Calculated properties

DFT-LDA run on orthorhombic InTi4 (0 1 0) [Immm], 5.8 Å thick film finished: E_vac − EF = 3.39 eV